DFT results

[r²SCAN] Ba2HoTaO6 (I4/m), at 300 K: ω at 50% κph accumulation (100 nm grains) = 119 1/cm, ω at 90% κph accumulation (100 nm grains) = 337 1/cm
[r2SCAN+rVV10] C10H10LiNO3 (C2): convex hull distance ΔE_hull = 158 meV/atom, atomization energy per atom = 5.01 eV/atom, volumetric mass density = 1.46 g cm⁻³
[r²SCAN] Zn3CuMg (Cmcm): hyperbolic window width = 0.00 eV, average imaginary part of the interband relative permittivity (800–2500 nm) = 66
[GGA-PBEsol] (010) BaO3 surface (Aea2), 7.1 Å film: calculated band-gap energy = 2.57 eV
[r²SCAN] Al2ZnY2 (P4/mbm): formation energy from the elements = -0.44 eV/atom
[r2SCAN with HSE06 band edges] YIr2/6H-SiC(000-1) Schottky junction (remark: this method failed its lab check): electron Schottky barrier = 0.96 eV, hole Schottky barrier = 1.94 eV
[r²SCAN] (10-10) Sn3Sc5Si surface (P6_3/mcm), outermost layer Sn, subsurface Sc: surface energy σ = 1.19 J m⁻²
[r2SCAN+rVV10 with HSE06 band edges] chalcostibite CuSbS2 (Pnma), Tb on Sb's site, in the growth that favours it most: defect formation energy ΔHD,q (q = 0, EF = EV) = 0.96 eV
[r²SCAN] Ti3WGa2 (P4/mmm): reflectance at 450 nm = 52 %, reflectance at 550 nm = 56 %, reflectance at 633 nm = 55 %, reflectance at 650 nm = 55 %
[r2SCAN+rVV10] SnI4O12 (P-1): formation energy from the elements = -0.58 eV/atom
[r²SCAN] Sc2Zr4N3S3 (C2/c): formation energy from the elements = -1.95 eV/atom
[HSE06 + SOC] Li2B4O7 (I41cd), holes (remark: The holes are so heavy that they may hop rather than move in bands, which the calculation assumes): thermopower S with 1e+18 carriers/cm³ at 900 K = 809 μV K⁻¹, thermopower S with 1e+19 carriers/cm³ at 900 K = 611 μV K⁻¹, thermopower S with 1e+20 carriers/cm³ at 900 K = 412 μV K⁻¹, thermopower S with 1e+21 carriers/cm³ at 900 K = 209 μV K⁻¹